{"formula": "Cd5S3SeTe", "sg": "Imm2, orthorhombic", "xc": "Stillinger-Weber (force field)", "conventional cell volume [Å³]": 540.9, "number of formula units Z": 2}
{"formula": "Cs6Sc8O15", "sg": "C2/m, monoclinic", "xc": "r2SCAN+rVV10", "volume of the unit cell [Å³]": 961.6, "number of formula units Z": 2}
{"formula": "SnSi3", "sg": "P3m1", "xc": "LDA", "conventional cell volume [Å³]": 90.24, "number of formula units Z": 1}
{"formula": "Ca3CdS4", "sg": "P-43m, cubic", "xc": "r2SCAN", "unit cell volume (8 atoms) [Å³]": 236.5}
{"formula": "Cs4Mn3F13", "sg": "P4/mmm, tetragonal", "xc": "r2SCAN", "unit cell volume [Å³]": 352.8, "number of atoms in the cell": 20}
{"formula": "Sr2CaGa3Sn3H3", "sg": "R3, rhombohedral", "xc": "PBE", "cell volume V (hexagonal axes, Z = 3) [Å³]": 805.0, "volume per atom [Å³]": 22.36}
{"formula": "Na6InSn2", "sg": "R-3m", "xc": "r2SCAN", "conventional cell volume (hexagonal axes) [Å³]": 800.3, "number of atoms in the cell": 27, "volume per atom [Å³]": 29.64}
{"formula": "ordered Hg0.5Zn0.5Se0.5Te0.5", "sg": "Pmm2, orthorhombic", "xc": "PBE", "volume of the unit cell (4 atoms) [Å³]": 119.4}
{"formula": "Zr6CN3", "sg": "C2, monoclinic", "xc": "PET-OMat-S (machine-learned potential)", "unit-cell volume (20 atoms) [Å³]": 299.7}
{"formula": "Pt2Cu3", "sg": "I4/mmm, tetragonal", "xc": "PBE", "unit cell volume [Å³]": 134.1, "number of atoms in the cell": 10, "volume per atom [Å³]": 13.41}
{"formula": "Lu2Mn12P7", "sg": "Pm, monoclinic", "xc": "PBE", "cell volume V (Z = 1) [Å³]": 264.4, "volume per atom [Å³]": 12.59}
{"formula": "spinel CdY2Se4", "sg": "Fd-3m", "xc": "PBEsol", "conventional cell volume (Z = 8) [Å³]": 1570}
{"formula": "Pt4ZnGa4Si3", "sg": "P-43m, cubic", "xc": "r2SCAN", "conventional cell volume [Å³]": 200.2, "number of atoms in the cell": 12}
{"formula": "Y2BiNiO6", "sg": "P2_1, monoclinic", "xc": "r2SCAN+U+rVV10", "unit cell volume (40 atoms) [Å³]": 506.4}
{"formula": "ordered BeSn0.5Ge0.5P2", "sg": "I-4, tetragonal", "xc": "r2SCAN+rVV10", "unit-cell volume [Å³]": 296.5, "number of atoms in the cell": 16}
{"formula": "SmNbB4", "sg": "P6/mmm, hexagonal", "xc": "r2SCAN", "cell volume V [Å³]": 64.62, "number of atoms in the cell": 6, "volume per atom [Å³]": 10.77}
{"formula": "wurtzite InP", "sg": "P6_3mc, hexagonal", "xc": "PBE+D3", "cell volume [Å³]": 105.5, "number of atoms in the cell": 4, "volume per atom [Å³]": 26.36}
{"formula": "Ag4Au5Pd", "sg": "P2/m, monoclinic", "xc": "EAM (force field)", "cell volume [Å³]": 165.7, "number of atoms in the cell": 10}
{"formula": "Ni2CuAl4", "sg": "I4/mmm, tetragonal", "xc": "PBEsol", "cell volume (Z = 2) [Å³]": 187.3}
{"formula": "TbSnO3Cl", "sg": "C2/m, monoclinic", "xc": "r2SCAN", "conventional cell volume [Å³]": 390.7, "number of atoms in the cell": 24}
{"formula": "Sn2As2O7", "sg": "P2_1/c, monoclinic", "xc": "PBEsol", "volume of the conventional unit cell [Å³]": 367.6, "number of atoms in the cell": 22}
{"formula": "SrCoAs2", "sg": "P4/nmm, tetragonal", "xc": "r2SCAN", "volume of the unit cell [Å³]": 168.0, "number of atoms in the cell": 8, "volume per atom [Å³]": 21.00}
{"formula": "Ru2Al3", "sg": "I4/mmm, tetragonal", "xc": "r2SCAN+D3(BJ)", "unit cell volume (Z = 2) [Å³]": 133.3}
{"formula": "ordered Ga0.75Al0.25P0.5Sb0.5", "sg": "Cm, monoclinic", "xc": "PET-OMAD-S (machine-learned potential)", "unit cell volume [Å³]": 388.2, "number of atoms in the cell": 16}
{"formula": "ordered CaIn0.5Ga0.5", "sg": "Fm-3m, cubic", "xc": "PBEsol", "cell volume [Å³]": 408.6, "number of atoms in the cell": 16, "volume per atom [Å³]": 25.54}
{"formula": "Rb2Si4O9", "sg": "P-1, triclinic", "xc": "MS2", "cell volume V [Å³]": 501.3, "number of formula units Z": 2}
{"formula": "KNb2ReSe6", "sg": "P-6, hexagonal", "xc": "r2SCAN+rVV10", "cell volume V (Z = 1) [Å³]": 253.5, "volume per atom [Å³]": 25.35}
{"formula": "BaLa2Cu", "sg": "R-3m, rhombohedral", "xc": "PET-OMat-S (machine-learned potential)", "remark": "doubtful: it relaxed to a cell whose proportions differ from the given one's by over 8%", "volume of the unit cell (hexagonal axes, Z = 3) [Å³]": 466.8}
{"formula": "HgZn3S3Te", "sg": "R3m", "xc": "r2SCAN", "unit cell volume (hexagonal axes) [Å³]": 552.9, "number of atoms in the cell": 24}
{"formula": "SrAuAs", "sg": "P6_3/mmc, hexagonal", "xc": "TPSS", "conventional cell volume (Z = 2) [Å³]": 149.9, "volume per atom [Å³]": 24.98}
{"formula": "RhGeTe3", "sg": "R-3, rhombohedral", "xc": "r2SCAN+rVV10", "conventional cell volume (hexagonal axes, 30 atoms) [Å³]": 803.7}
{"formula": "GaB3Sb2As2", "sg": "Cm, monoclinic", "xc": "r2SCAN", "unit cell volume (Z = 2) [Å³]": 288.6, "volume per atom [Å³]": 18.04}